Simulation summary

* hexagonal Ti4CAs3 (space group P63/mmc, hexagonal): DFT (r2SCAN) V/N 15.3 Å³ per atom
* Cs(110)/Li3N(10-10): r²SCAN+rVV10 minimum interfacial distance 3.81 Å, interfacial dipole shift 0.385 eV